With r2SCAN+U, we obtain for monoclinic CoRuO$_4$ (No. 14) a shear modulus of 99.2 GPa, a Young's modulus of 258 GPa, a Poisson ratio of 0.30, a density of 6.04 g/cm³, a hydrostatic bulk modulus of 211 GPa and a universal anisotropy index of 1.6.